crystal & symmetry & functional & T_c using a Morel–Anderson pseudopotential μ* of 0.10 [K] & T_c using a Morel–Anderson pseudopotential μ* of 0.16 [K] \\
\hline
Ca2ZrIr3 & No. 194 & r2SCAN & 15 & 12 \\